B1 Ca2 Co2 Si1 (Immm), biaxial ε_∥ = -1%, (100) plane by PET-OMAD-S (machine-learned potential) -> minimum optical phonon frequency ω_min at the Γ point (imaginary modes negative) 82.49 cm-1
Al1 C1 Ta2 Zr3 (Fd-3m) by PBEsol -> calculated band-gap energy 0.00 eV
La1 Sn2 (Cmmm) by PBEsol + spin-orbit coupling -> a-axis plasma energy 4.6 eV, b-axis plasma energy 3.8 eV, plasma energy along the c axis 3.9 eV
Sr2IrZn3Ga4 (P-4m2) by r2SCAN -> occupation n_5d per Ir atom 8.2, mean energy of the filled iridium 5d states measured from the Fermi level -2.50 eV, occupation n_3d per Zn atom 9.9, mean energy of the filled zinc 3d states measured from the Fermi level -7.62 eV, occupation n_4s per Ga atom 1.4, mean energy of the filled gallium 4s states measured from the Fermi level -6.45 eV